Simulation summary

Q: What does HSE06 give for rhombohedral ScCd3AlO6 (R3m) (at p = 4 GPa)?
A: The lowest q = 0 optical phonon frequency ν_opt (minus sign if imaginary) is 24.22 cm^-1.

Q: What does r²SCAN+rVV10 shifted to the HSE06 gap give for rhombohedral SrBi2O4 (R-3m)?
A: The photon energy at which the direct absorption coefficient reaches 1 μm⁻¹ is 3.63 eV, the computed E_onset − E_g is 0.44 eV, the photon energy at which the direct absorption coefficient reaches 10 μm⁻¹ is 3.66 eV, the linear absorption coefficient (direct transitions, 589 nm) is 0.00 per μm and the ideal solar cell efficiency for a 0.5 μm thick absorber with direct absorption only is 0.7 %.

Task: estimate the r²SCAN result for tetragonal Hf2TaAl (P4/mmm).
Answer: E_f -0.17 eV per atom

Task: estimate the the study of doping limits (r²SCAN+rVV10, against HSE06's band edges) result for rhombohedral Sb(N3)3 (R-3).
Answer: p-type doping limit above the VBM 2.91 eV

Task: estimate the r²SCAN with HSE06 band edges result for Mg_{i} in monoclinic Bi2MgO4 (C2/m) (under the most favorable growth conditions for the defect) (remark: further charges may be stable).
Answer: formation energy in the +2 charge state with the Fermi level at the valence band maximum -1.34 eV, formation energy in the +1 charge state with the Fermi level at the valence band maximum 1.35 eV and formation energy in the 0 charge state with the Fermi level at the valence band maximum 4.44 eV

Task: estimate the r²SCAN result for monoclinic In2GaAlSe4 (C2).
Answer: min. Ga–1NN distance 2.424 angstrom and longest Ga–neighbour distance in the first coordination sphere 2.428 angstrom

Task: estimate the r²SCAN result for wurtzite-derived ZnTiN2.
Answer: conduction-band effective mass 1.10 m_0

Q: What does r²SCAN+rVV10 give for BaSnF6(01-12) grown on Lu2O3(110)?
A: The work of separation is 1.66 J/m2, the d_min (film–substrate) is 1.96 angstrom and the interface dipole potential is 1.09 eV.

Q: What does r²SCAN give for tetragonal Sr2Au7Ga (P-4m2)?
A: The maximum ρλ over the transport axes is 18.9 ×10⁻¹⁶ Ω m².

Task: estimate the r²SCAN result for tetragonal SrPtGe3 (I4mm).
Answer: rms atomic displacement of strontium per Cartesian direction at 0 K 0.044 angstrom, rms atomic displacement of platinum per Cartesian direction at 0 K 0.032 angstrom and rms atomic displacement of germanium per Cartesian direction at 0 K 0.043 angstrom

Q: What does r²SCAN+SOC give for mobile holes (h⁺) in chalcopyrite CuInS2 (I-42d) (remark: The undoped crystal's own electrons and holes change the coefficient by 10 μV/K or more up to 10¹⁹ per cm³ at 600 K and up to 10²⁰ at 900 K, and the second set's often at heavier doping and lower temperature too. Those values, of which some even have their sign reversed, hang on the gap, and on giving electrons and holes the same relaxation time. r2SCAN usually makes a gap too narrow. HSE06 gives these bands a gap of 1.19 eV)?
A: The Seebeck coefficient at 900 K and a carrier concentration of 1e+18 cm⁻³ is -126 μV K⁻¹, the Seebeck coefficient at 900 K and a carrier concentration of 1e+19 cm⁻³ is 43 μV K⁻¹, the Seebeck coefficient at 900 K and a carrier concentration of 1e+20 cm⁻³ is 348 μV K⁻¹ and the Seebeck coefficient at 900 K and a carrier concentration of 1e+21 cm⁻³ is 181 μV K⁻¹.

Task: estimate the r²SCAN result for tetragonal Ni7GaBi2As2 (I4/mmm).
Answer: As 4p orbital occupancy per atom 3.7 and centroid of the occupied As 4p PDOS (E_F = 0) -3.79 eV

Q: What does r²SCAN give for the (021) surface plane of orthorhombic CaPdPt2O6 (Cmmm) (terminated by 2 O, with O beneath)?
A: The surface energy is 1.25 J/m2.

Q: What does LDA give for orthorhombic SrS2 (Immm)?
A: The lowest q = 0 optical phonon frequency ν_opt (minus sign if imaginary) is 115.8 cm^-1.

Task: estimate the r²SCAN result for trigonal Sc3TiC2S2 (P3m1).
Answer: mean Bader charge on scandium atoms 1.74 e, mean Bader charge on titanium atoms 1.73 e, mean Bader charge on carbon atoms -2.11 e and mean Bader charge on sulfur atoms -1.36 e

Task: estimate the r²SCAN result for cubic RuNi3Al4 (Im-3m).
Answer: room-temperature resistivity 11.5 μΩ-cm

Task: estimate the SevenNet-0 (machine-learned potential) result for orthorhombic LaZnAl (Imm2) (biaxial ε_∥ = +2%, (001) plane).
Answer: lowest q = 0 optical phonon frequency ν_opt (minus sign if imaginary) 47.42 cm^-1

Q: What does r²SCAN give for the (10-10) surface plane of hexagonal Co5Ni (P-62m) (terminated by 2 Co, with CoNi beneath)?
A: The sphere-integrated magnetisation of the outermost cobalt atoms is 2.12 Bohr magnetons and the sphere-integrated magnetisation of the outermost nickel atoms is 0.79 Bohr magnetons.

Task: estimate the r²SCAN result for hexagonal SrPt2B (P6_222).
Answer: net magnetization 0.00 μB per atom

Task: estimate the BEEF-vdW result for tetragonal Mg2CuGaSe4 (I-42m).
Answer: conduction-band effective mass 0.14 m_0

Task: estimate the r²SCAN+rVV10 shifted to the HSE06 gap result for monoclinic K2TcBr4Cl2 (C2/m).
Answer: n(589 nm) at 48° from the a axis 2.06, index of refraction at 589 nm for light polarized 16° from the c-axis 2.19 and refractive index n at 12° from [010] (λ = 589 nm) 2.21

Task: estimate the r²SCAN result for tetragonal DyRhIn5 (P4/mmm).
Answer: critical temperature T_c (Coulomb pseudopotential μ* = 0.10, 4f moments excluded) 0.00 K and critical temperature T_c (Coulomb pseudopotential μ* = 0.16, 4f moments excluded) 0.00 K

Q: What does r²SCAN+rVV10 with HSE06 band edges give for a Nb(110)/CuGaS2(101) stack (remark: this method failed a lab check: a barrier's change between two metals on one substrate)?
A: The n-type barrier height is 0.645 eV and the p-type barrier height is 1.54 eV.

Task: estimate the r²SCANh result for triclinic Zn3Be8InTe12 (P1).
Answer: computed band gap E_g 1.03 eV